Calculated properties

Formula & Space group & Method & Result \\
\hline
trigonal FeMnCsCl6 & #149 & r²SCAN+U+rVV10 & field gradient Vzz (Cs) -7.83 ×10²¹ V/m²; field gradient's asymmetry (Cs) 0.00; quadrupole coupling size (Cs) 0.649 MHz; highest NQR line (Cs) 0.139 MHz; field gradient Vzz (Mn) 0.57 ×10²¹ V/m²; field gradient's asymmetry (Mn) 0.00 \\
monoclinic NbAgBaSe4 & #11 & r²SCAN+rVV10 & field gradient Vzz (Ag) -7.04 ×10²¹ V/m²; field gradient's asymmetry (Ag) 0.48; field gradient Vzz (Ba) -6.61 ×10²¹ V/m²; field gradient's asymmetry (Ba) 0.54; quadrupole coupling size (Ba) 37.7 MHz; highest NQR line (Ba) 19.8 MHz \\
orthorhombic NpBi2O6 & #58 & r²SCAN+U & field gradient Vzz (Bi) 27.8 ×10²¹ V/m²; field gradient's asymmetry (Bi) 0.49; quadrupole coupling size (Bi) 284 MHz; highest NQR line (Bi) 46.4 MHz \\
STAS (TaAl3Sr3Si2O14) & - & r²SCAN & field gradient Vzz (Si) -2.38 ×10²¹ V/m²; field gradient's asymmetry (Si) 0.00 \\
orthorhombic Rh5W & #65 & r²SCAN & field gradient Vzz (W) 5.34 ×10²¹ V/m²; field gradient's asymmetry (W) 0.66 \\
Cs2TiNb6O18 & P-3m1 & r²SCAN & field gradient Vzz (Cs) 0.33 ×10²¹ V/m²; field gradient's asymmetry (Cs) 0.00; quadrupole coupling size (Cs) 0.028 MHz; highest NQR line (Cs) 0.006 MHz; field gradient Vzz (Ti) -0.165 ×10²¹ V/m²; field gradient's asymmetry (Ti) 0.00 \\
NiRhAs4 & P21/c & r²SCAN & field gradient Vzz (Ni) -2.60 ×10²¹ V/m²; field gradient's asymmetry (Ni) 0.11; quadrupole coupling size (Ni) 10.2 MHz; highest NQR line (Ni) 5.11 MHz; field gradient Vzz (Rh) 0.94 ×10²¹ V/m²; field gradient's asymmetry (Rh) 0.30 \\
AgNiF3 & R-3c & r²SCAN+U & field gradient Vzz (Ag) 4.54 ×10²¹ V/m²; field gradient's asymmetry (Ag) 0.00; field gradient Vzz (Ni) -0.08 ×10²¹ V/m²; field gradient's asymmetry (Ni) 0.00; quadrupole coupling size (Ni) 0.315 MHz; highest NQR line (Ni) 0.157 MHz \\
monoclinic SrTlO2Cl & #11 & r²SCAN & field gradient Vzz (Cl) 4.50 ×10²¹ V/m²; field gradient's asymmetry (Cl) 0.26; quadrupole coupling size (Cl) 8.88 MHz; highest NQR line (Cl) 4.49 MHz \\
orthorhombic Ir2AlBa4O10 & #36 & r²SCAN & field gradient Vzz (Al) -0.98 ×10²¹ V/m²; field gradient's asymmetry (Al) 0.45; quadrupole coupling size (Al) 3.47 MHz; highest NQR line (Al) 1.00 MHz \\
La3MoO7 & Cmcm & r²SCAN+U & field gradient Vzz (Mo) -9.66 ×10²¹ V/m²; field gradient's asymmetry (Mo) 0.31; quadrupole coupling size (Mo) 5.14 MHz; highest NQR line (Mo) 1.51 MHz \\
monoclinic MgSc3N & #12 & r²SCAN & field gradient Vzz (Mg) 0.58 ×10²¹ V/m²; field gradient's asymmetry (Mg) 0.81; quadrupole coupling size (Mg) 2.78 MHz; highest NQR line (Mg) 0.758 MHz; field gradient Vzz (N) 0.80 ×10²¹ V/m²; field gradient's asymmetry (N) 0.23 \\